Simulation summary

Compound, Space group, Case, expt., Functional, Remark, Result
film of platinum(100) (Fm-3m) on Cu2ZnGeTe4(001) (I-4), -, -, -, r2SCAN+rVV10 with HSE06 band edges, this method failed a lab check: a barrier's change between two metals on one substrate, electron barrier 0.11 eV; hole barrier 0.28 eV
Sr2UCu2S5(010) surface, C2/m, 3.9 Å thick, -, DFT-HSE06, -, largest spin moment on one atom 1.822 μB
ZrCr2Al4, I4/mmm, -, -, DFT-r2SCAN, -, plasma frequency 1.00 eV; rms Fermi velocity 1.98 ×10⁵ m/s; resistivity times mean free path 104 ×10⁻¹⁶ Ω m²; lowest plasma frequency 0.75 eV; highest plasma frequency 1.11 eV; resistivity times mean free path along best axis 89.8 ×10⁻¹⁶ Ω m²
Cs2CeFe2O6, R-3m, -, -, r2SCAN+U, -, field gradient Vzz (O) -2.81 ×10²¹ V/m²; field gradient's asymmetry (O) 0.29; quadrupole coupling size (O) 1.74 MHz; highest NQR line (O) 0.513 MHz
NbW2Se2S4, R3m, -, -, r2SCAN+rVV10, -, log moment slope with log volume 0.99; hydrostatic bulk modulus 40.2 GPa
orthorhombic bismuth manganese trioxide(001) surface, -, 8.1 Å thick, -, r2SCAN+rVV10, doubtful: it includes the strain energy of another functional's geometry, surface energy 0.96 J/m²
LiLuNiPb, F-43m, -, -, DFT-HSE06, -, lattice constant a 6.526 Å; density 10.70 g/cm³; mean distance to the nearest neighbour 2.826 Å; shortest distance from Li to its first shell of neighbours 2.826 Å; longest distance from Li to its first shell of neighbours 2.826 Å
Sr2PdPt3Zn4, P-4m2, -, -, DFT-r2SCAN, -, interband ε2 (0.5 eV) 51; interband ε2 (0.75 eV) 46; interband ε2 (1 eV) 35; interband ε2 (1.25 eV) 30; interband ε2 (1.5 eV) 28; interband ε2 (2 eV) 18
ErSb on diamond(001), -, -, -, r2SCAN with HSE06 band edges, this method failed its lab check; 4f levels left out, electron barrier 4.38 eV; hole barrier 0.91 eV
YAlSe3, Pm, -, -, r2SCAN+rVV10, -, theoretical band gap 2.01 eV
Mn3GeI8, R-3m, -, -, r2SCAN+U+rVV10, -, electron mass (in the ab plane) 0.43 m_e; electron mass (along c) 0.71 m_e
Eu3GdAl8, R3m, -, -, DFT-r2SCAN, -, field gradient Vzz (Gd) 1.63 ×10²¹ V/m²; field gradient's asymmetry (Gd) 0.00; quadrupole coupling size (Gd) 50.2 MHz; highest NQR line (Gd) 25.1 MHz
Ga5P3Se3, Pmm2, -, -, DFT-r2SCAN, -, powder d 37.1 pm/V; largest d with pump and harmonic polarised alike 52.7 pm/V; Miller ratio 0.100 pm/V
ErPdSb, F-43m, -, -, BEEF-vdW, -, volume 23.9 Å³ per atom
ScAuSn, P6_3mc, -, -, DFT-r2SCAN, -, "electrons per atom (filled shells, Sc 3d) 1.9; band centre from the Fermi level (filled shells, Sc 3d) -2.57 eV; electrons per atom (filled shells, Au 5d) 9.6; band centre from the Fermi level (filled shells, Au 5d) -5.90 eV; electrons per atom (filled shells, Sn 5s) 1.5; band centre from the Fermi level (filled shells, Sn 5s) -8.47 eV"
GdNbO4 (gadolinium orthoniobate), I4_1/amd, in the unit cell of GdVO4, -, PBEsol+SOC, -, net magnetic moment 1.16 μB per atom
ScPdP, Pnma, -, -, DFT-r2SCAN, -, elastic constant (C11) 206 GPa; elastic constant (C12) 106 GPa; elastic constant (C13) 86.4 GPa; elastic constant (C22) 240 GPa; elastic constant (C23) 112 GPa; elastic constant (C33) 269 GPa
CaCuZn, C2/m, -, -, DFT-r2SCAN, -, field gradient Vzz (Ca) 0.66 ×10²¹ V/m²; field gradient's asymmetry (Ca) 0.21; quadrupole coupling size (Ca) 0.650 MHz; highest NQR line (Ca) 0.139 MHz; field gradient Vzz (Cu) 1.98 ×10²¹ V/m²; field gradient's asymmetry (Cu) 0.54
RbP7, Pbcm, -, -, r2SCAN+rVV10, -, mean Bader basin volume (Rb) 28.6 Å³; mean Bader basin volume (P) 24.1 Å³
Tl3Mn2PdCl9, P-3m1, -, -, r2SCAN+U+rVV10, -, energy above hull 27 meV/atom; density 5.19 g/cm³; formation energy with spin-orbit coupling -1.212 eV/atom
Al2SiTe, I-42d, "Te on the Al site, in the growth limit that most favours this defect", -, r2SCAN+rVV10 with HSE06 band edges, -, formation energy with Fermi level at valence band top (charge +2) 2.14 eV; formation energy with Fermi level at valence band top (charge +1) 2.09 eV; formation energy with Fermi level at valence band top (charge 0) 2.41 eV; formation energy with Fermi level at valence band top (charge -1) 3.30 eV
Fe(110) on ZrO2(110) (polar orthorhombic hafnia structure), -, -, -, r2SCAN+rVV10 with HSE06 band edges, -, electron barrier 1.84 eV
Mg5ZnGa6, Immm, -, -, DFT-r2SCAN, -, reflectance (450 nm) 79 %; reflectance (550 nm) 79 %; reflectance (633 nm) 78 %; reflectance (650 nm) 77 %
Li4Be3(PO4)3Cl, P-43n, -, -, DFT-r2SCAN, -, quadrupole coupling size (Be) 0.088 MHz; highest NQR line (Be) 0.044 MHz; field gradient Vzz (P) -0.177 ×10²¹ V/m²; field gradient's asymmetry (P) 0.00; field gradient Vzz (O) 9.26 ×10²¹ V/m²; field gradient's asymmetry (O) 0.34
Na3Li3Ti2F12, P-1, -, -, r2SCAN+U, -, distance to the next valence band of its spin 0.00 eV
K3Na2TeO6, C2/m, -, -, DFT-r2SCAN, -, states at Fermi level with spin-orbit coupling 0.81 per eV per atom
C4H4CuN4O6, Pmna, -, -, r2SCAN+rVV10, -, "electrons per atom (filled shells, Cu 3d) 9.3; band centre from the valence band top (filled shells, Cu 3d) -2.27 eV; electrons per atom (filled shells, C 2p) 2.4; band centre from the valence band top (filled shells, C 2p) -5.42 eV; electrons per atom (filled shells, O 2p) 4.5; band centre from the valence band top (filled shells, O 2p) -3.81 eV"
TiO2, P42/mnm, "In migration by the vacancy mechanism, rutile, on Ti's site, paired with a vacancy of Ti, charge -5", -, DFT-r2SCAN, "The guest and the vacancy have formal charges of one sign, so they may repel, and be kept together only by the definition", migration barrier (in all three dimensions) 1.76 eV; top of the highest hop in which the guest moves 1.76 eV
SrMoO4 (strontium molybdate(VI)), P2_1/c, -, SrMoO4 (I41/a): density 4.662 g/cm³ (298 K), DFT-r2SCAN, -, energy above hull 53 meV/atom; cohesive energy 5.85 eV/atom; density 4.41 g/cm³
Sr8AgIn2, C2/m, -, -, DFT-r2SCAN, -, cohesive energy 2.27 eV/atom; density 3.85 g/cm³
skutterudite Co2Ge3S3(11-20) surface, R-3, "terminated by a half-occupied layer of S over Ge, from the bulk band edges", -, DFT-r2SCAN, -, surface ionization energy 4.75 eV
LaFeGe, I4_1md, -, -, DFT-PBEsol, not the ground state, net magnetic moment 0.56 μB per atom